## Sc₁₁Ga₁₀ (space group I4/mmm, #139)
DFT-r2SCAN results
intermediate principal plasma energy normalized to the largest: 1
planar-surface αs: 41 %
luminous transmittance in daylight (10 nm film): 30 %
quasi-static Q_LSPR (−ε1/ε2) at 633 nm: 0.34
power reflection coefficient at 633 nm: 59 %
polarised reflectance contrast ΔR at 633 nm: 7 points

## Fe2CoAl (space group Immm)
DFT-r2SCAN results
intermediate principal plasma energy normalized to the largest: 0.96
planar-surface αs: 39 %
luminous transmittance in daylight (200 nm film): 0.00 %
quasi-static Q_LSPR (−ε1/ε2) at 555 nm: 0.00
power reflection coefficient at 555 nm: 49 %
polarised reflectance contrast ΔR at 555 nm: 5 points

## Sc8C3N (space group R-3m)
DFT-r2SCAN results
intermediate principal plasma energy normalized to the largest: 1
planar-surface αs: 59 %
luminous transmittance in daylight (10 nm film): 51 %
quasi-static Q_LSPR (−ε1/ε2) at 633 nm: 0.00
power reflection coefficient at 633 nm: 41 %
polarised reflectance contrast ΔR at 633 nm: 5 points

## La₅Sn₂Bi₂ (space group Cmce, #64)
DFT-r2SCAN results
intermediate principal plasma energy normalized to the largest: 0.92
planar-surface αs: 57 %
luminous transmittance in daylight (10 nm film): 33 %
quasi-static Q_LSPR (−ε1/ε2) at 633 nm: 0.00
power reflection coefficient at 633 nm: 39 %
polarised reflectance contrast ΔR at 633 nm: 2 points

## Y₃Si₂ (space group P4/mbm, #127)
DFT-r2SCAN results
intermediate principal plasma energy normalized to the largest: 1
planar-surface αs: 52 %
luminous transmittance in daylight (10 nm film): 27 %
quasi-static Q_LSPR (−ε1/ε2) at 633 nm: 0.00
power reflection coefficient at 633 nm: 44 %
polarised reflectance contrast ΔR at 633 nm: 4 points

## Ba₄Sn₉Bi₃ (space group P6₃/mmc, #194)
r2SCAN+rVV10 results
intermediate principal plasma energy normalized to the largest: 0.56
planar-surface αs: 36 %
luminous transmittance in daylight (10 nm film): 25 %
quasi-static Q_LSPR (−ε1/ε2) at 1550 nm: 0.76
power reflection coefficient at 1550 nm: 73 %
polarised reflectance contrast ΔR at 1550 nm: 26 points